Computed values

Q: What does DFT-PBEsol give for a Br dopant on a Te site in La4SbAs2Te (P2/m) (1/4 substitution)?
A: The ΔE_sub is -0.20 eV.

Q: What does DFT-r2SCAN give for Pd3Ag5Au2 (P-1)?
A: The partial DOS of Pd 4d states at EF per eV and Pd atom is 0.32, the partial DOS of Ag 4d states at EF per eV and Ag atom is 0.043 and the partial DOS of Au 5d states at EF per eV and Au atom is 0.080.

Q: What does DFT-r2SCAN give for the (100) surface of Hf4TiC5 (I4/m) (3.6 Å film)?
A: The mean nearest-neighbour (NN) spacing is 2.138 Å, the film thickness t from the outermost nuclear positions is 3.215 Å and the minimum nearest-neighbour distance is 2.096 Å.

Task: estimate the WC result for a (110)-oriented surface of Co2Ni3 (I4/mmm) (5.2 Å thick film).
Answer: vacuum work function 4.56 eV